Calculated properties

Crystal  Space group  Case  Functional  Result
film of PtSi(100) on hexagonal NbN(10-10)  -  -  r2SCAN+rVV10  work of separation 1.99 J/m²; shortest distance across 1.75 Å; contact potential -0.530 eV
NaTiVF6  C2/c  -  HSE06  sizes of the largest moments within atomic spheres (V) 2.27 μB; sizes of the largest moments within atomic spheres (Ti) 0.72 μB
Sc2ZrBC3  #123  spin-orbit: if heavy  r2SCAN with the coupling to phonons  Sommerfeld coefficient γ in r2SCAN, with any correction for spin-orbit coupling 5.67 mJ/(mol K²)
CaBiSbO6  #149  -  r2SCAN  net magnetic moment 0.00 μB/atom
Hf6ZrIn  #38  -  r2SCAN  field gradient Vzz (Zr) 1.43 ×10²¹ V/m²; field gradient's asymmetry (Zr) 0.09; quadrupole coupling size (Zr) 6.09 MHz; highest NQR line (Zr) 1.83 MHz; field gradient Vzz (In) -2.25 ×10²¹ V/m²; field gradient's asymmetry (In) 0.47
SrLaSeS  #160  -  r2SCAN+rVV10  interband ε2 (3 eV) 0.72; interband ε2 (5 eV) 5.6
Sc4GaC2Pb  #187  -  PBEsol  formation energy -0.62 eV/atom
TiNb4C4(001) surface  #87  slab thickness = 4.4 Å  vdW-DF3-opt1  calculated band gap 0.00 eV
HgZn2Se3  #9  -  r2SCAN+rVV10  vibrational free energy (50 K) 24 meV/atom; vibrational free energy (100 K) 18 meV/atom; vibrational free energy (200 K) -8 meV/atom; vibrational free energy (298 K) -45 meV/atom; vibrational free energy (600 K) -202 meV/atom; vibrational free energy (1000 K) -469 meV/atom
A15 Cr3Ge(100) surface  -  outermost layer Cr2Ge, subsurface Cr  r2SCAN  work function 4.66 eV
La2IrAuC  #123  -  r2SCAN  field gradient Vzz (La) -25.9 ×10²¹ V/m²; field gradient's asymmetry (La) 0.28; quadrupole coupling size (La) 129 MHz; highest NQR line (La) 27.5 MHz; field gradient Vzz (C) -3.86 ×10²¹ V/m²; field gradient's asymmetry (C) 0.00
Hf5Ga2C3  #166  -  r2SCAN  bulk modulus 161 GPa